First-principles data

Crystal, Space group, Method, Result
Y3PtGa3Si2, P-62m, SevenNet-0 (machine-learned potential), cell volume 176.8 Å³; number of formula units Z 1
spinel MgGa2O4, -, DFT-PBE, cell volume (56 atoms) 613.1 Å³; volume per atom 10.95 Å³
BeAg2GeTe3S, P1, rSCAN, cell volume 209.9 Å³; number of formula units Z 1; volume per atom 26.23 Å³
Hg2Mg5ZnS4Se4, Imm2, MACE-MPA-0 (machine-learned potential), cell volume 824.1 Å³; number of formula units Z 2; volume per atom 25.75 Å³
Pb5Se4Te, P-6m2, GFN1-xTB (tight binding), cell volume 673.3 Å³; number of formula units Z 2; volume per atom 33.66 Å³
La2Pt6GaB, I4mm, DFT (r2SCAN), cell volume (20 atoms) 365.4 Å³
Ta2O5, C2/m, AM05, cell volume 253.6 Å³; number of atoms in the cell 14
Cu2ZnPbS2Se2, Fmm2, DFT (r2SCAN), cell volume 711.6 Å³; number of formula units Z 4